DFT results

- NH₄WCl₆ [C2/c]: HSE size of the largest magnetic moment inside any tungsten atomic sphere 0.60 μ_B
- CsRbNi₁₂In₁₄ [P2/m]: r2SCAN+rVV10 rigidity modulus 33 GPa, elastic modulus (E) 81 GPa
- SrTeS₃ [P2₁/m]: r2SCAN+rVV10 V_zz(Sr) -4.26 ×10²¹ V/m², EFG asymmetry parameter η at the Sr site 0.00, magnitude of the Sr quadrupole coupling constant 31.4 MHz, Sr NQR frequency ν_NQR (highest line) 5.24 MHz, V_zz(Te) -17.1 ×10²¹ V/m², EFG asymmetry parameter η at the Te site 0.18
- CaAgAs [Pnma], temperature: 300: HSE c-axis lattice thermal conductivity at room temperature from the Boltzmann transport equation with HSE06 1.20 W/(m K)
- wurtzite-kesterite Ag₂ZnSiS₄, F substitutional on S, Wyckoff site 2a, x = 0.82, y = 0.34, z = 0.72: r2SCAN with HSE06 band edges no-phonon line energy for hole trapping by the defect in charge state -1 2.08 eV, Franck-Condon shift d_FC for capture of a hole by a center of charge -1 1.05 eV, luminescence band maximum for radiative capture of a hole by the defect with charge -1 1.03 eV, FWHM at room temperature of the luminescence from hole capture by a centre of charge -1 0.56 eV
- CdBeS₂ [Pna2₁]: HSE theoretical lowest direct bandgap 3.61 eV, theoretical density 4.04 g/cm^3, E_hull (compound itself excluded from the hull) 39 meV per atom
- BiSb₃Te₄Br₄ [Cm]: MACE-MPA-0+D3(BJ) (machine-learned potential) Voigt–Reuss–Hill shear modulus 8.42 GPa, E_VRH 22.10 GPa, max. Γ phonon freq. (computed cell) 176.4 cm-1, energy of mixing ΔE_mix (reference states: SbTeBr and BiTeBr, both in space group P21/m) 0.239 meV per atom, Poisson's ratio from the Hill-averaged bulk and shear moduli 0.313
- K₂BeGeSe₄ [I4̄]: r2SCAN with spin–orbit coupling valence-band spin splitting Δ_v 13 meV, valence-band spin-splitting coefficient α 0.25 eV Å, magnitude of the conduction-band spin splitting 38 meV
- parawollastonite (CaSiO₃) [P2₁/c], missing O atom, 4e Wyckoff site, (x, y, z) = (0.24, 0.63, 0.01): HSE charge-state transition level (+2/0) referenced to the VBM 3.49 eV, charge-state transition level (+2/0) under the CBM 3.22 eV, charge-state transition level (0/-1) referenced to the VBM 6.64 eV, charge-state transition level (0/-1) under the CBM 0.07 eV
- Ba3CaRu2O9 [P-3m1], neutral O vacancy, site 6i at 0.18 0.82 0.69, O-rich: r²SCAN unrelaxed defect formation energy 4.37 eV
- hexagonal La(OH)₃: r²SCAN bulk-to-shear modulus ratio 3.17, longitudinal sound velocity v_L 4.52 km/s, shear-wave speed c_s 2.13 km/s, average sound velocity 2.40 km/s, θ_Debye 329 K, glass limit of κ_lat 1.0 W/(m K)
- SrRuSi2 [P21/m]: r²SCAN Sr 4d projected DOS at the Fermi level (states/eV per Sr atom) 0.34, Ru 4d projected DOS at the Fermi level (states/eV per Ru atom) 0.59, Si 3p projected DOS at the Fermi level (states/eV per Si atom) 0.22
- Cmc21 MoP2(010) on P63mc ZnO(10-10): r2SCAN+rVV10 (remark: this method failed a lab check: work of separation) ideal work of separation 1.46 J m-2
- Cu2ZnSnSe2S2 [Fmm2]: r2SCAN with spin–orbit coupling r2SCAN band gap with spin-orbit coupling 0.13 eV
- K₃TlI₄ [I4/mmm]: HSE theoretical lowest direct bandgap 3.60 eV, theoretical band gap in the presence of spin-orbit coupling 3.03 eV, theoretical direct band gap with SOC 3.03 eV
- Mo₂Pt₃Ag₃ [Amm2]: MACE-MPA-0 (machine-learned potential) Voigt–Reuss–Hill shear modulus 46.54 GPa, E_VRH 125.3 GPa, Poisson's ratio from the Hill-averaged bulk and shear moduli 0.347, polycrystalline longitudinal elastic wave velocity v_l 3.767 km/s, isotropic aggregate V_S 1.825 km/s, Θ_D (elastic) 240.6 K
- AgMoCl₄ [C2/c]: r2SCAN+U+rVV10 effective mass of electrons at an angle of 9° to the crystallographic a axis 2.5 m_e, electron m* at 9° relative to the a–b plane normal 4.5 m_e, b-axis electron effective mass 4.7 m_e
- AgZn₂InTe₄ [I4̄2m], temperature: 300, mass of: Ag, mass: 63.5: Boltzmann equation in r2SCAN, with Ag's mass set to 63.5 wave-like tunneling fraction of the lattice thermal conductivity at room temperature from the Boltzmann transport equation in r2SCAN with the mass of one element altered 1.77 %, 4-phonon to total scattering rate ratio τ_4ph⁻¹/τ_tot⁻¹ for heat-carrying modes with one element's mass rescaled (phonon BTE, r2SCAN, 300 K) 22.7 %, mean free path above which phonons carry half of the heat at room temperature (Boltzmann transport equation, r²SCAN, altered mass for one element) 115.3 nm, BTE-calculated LTC along the a axis at room temperature using r2SCAN with one element assigned a different mass 5.13 W/(m K), r2SCAN lattice thermal conductivity κ_lat in the b direction at room temperature from the Boltzmann transport equation with one element's mass altered 5.13 W/(m K), lattice thermal conductivity along the c axis at room temperature (BTE, r2SCAN, one element's mass modified) 4.86 W/(m K)
- CsBe₂SbBr₈ [R3̄]: r2SCAN shifted to the HSE06 gap with spin–orbit coupling n_⊥c (λ = 589 nm) 2.20, refractive index n_c at 589 nm 2.23
- non-crystalline Al₀.₅₂Si₀.₄₈O₁.₄₂N₀.₂₁: a learned potential mass per unit volume 2.657 g/cm^3, atom density 79.177 atoms/nm³, mean cationic coordination number 4.164
- SrRhGe3 [I4mm], (100) surface, 6.6 Å film: HSE N(E) within ~0.2 eV of E_F 0.359 states/eV per atom
- La4YTe7 [Cm]: r2SCAN+rVV10 Y–Te nearest-neighbor distance 3.03 Å, La–Te nearest-neighbor distance 3.13 Å
- Sr₂Na₂AsPO₈ [Amm2]: MACE-MPA-0 (machine-learned potential) E_form -2.48 eV/atom
- CdInPS [R3m], O on P's site: r2SCAN+rVV10 with HSE06 band edges charge-state transition level (+1/0) referenced to the VBM 1.37 eV, charge-state transition level (+1/0) under the CBM 0.20 eV